{"formula": "WSe2 on Mo0.25W0.75S2", "xc": "r2SCAN+rVV10 with HSE06 band edges", "barrier height for electrons going from Mo0.25W0.75S2 to WSe2 [eV]": 0.394}
{"formula": "2D heterostructure MoSi2N4/In2Se3-tet", "xc": "r2SCAN+rVV10 with HSE06 band edges", "barrier height for electrons going from In2Se3-tet to MoSi2N4 [eV]": 0.393}
{"formula": "2D heterostructure SrFI/BiOBr", "xc": "r2SCAN+rVV10 with HSE06 band edges", "barrier height for electrons going from BiOBr to SrFI [eV]": 3.07}
{"formula": "2D heterostructure LaOCl/BiITe", "xc": "r2SCAN+rVV10 with HSE06 band edges", "barrier height for electrons going from BiITe to LaOCl [eV]": 2.45}
{"formula": "2D heterostructure MoS2/CdI2", "xc": "r2SCAN+rVV10 with HSE06 band edges", "barrier height for electrons going from CdI2 to MoS2 [eV]": -0.599}
{"formula": "PtSeS on WS2", "xc": "r2SCAN+rVV10 with HSE06 band edges", "barrier height for electrons going from WS2 to PtSeS [eV]": -0.771}
{"formula": "2D heterostructure Sb2Te3/SiH", "xc": "r2SCAN+rVV10 with HSE06 band edges", "barrier height for electrons going from SiH to Sb2Te3 [eV]": -1.80}